Crystal & Symmetry & measured & Theory & Result \\
\hline
PdIn & Cmcm & PdIn (B2, Pm-3m): band gap 0 eV (a metal, no gap) & r2SCAN & calculated band gap Eg 0.00 eV \\
orthorhombic K2PtS2 & Immm, No. 71 & - & r2SCAN & C44 14.4 GPa; C55 12.5 GPa; C66 25.4 GPa \\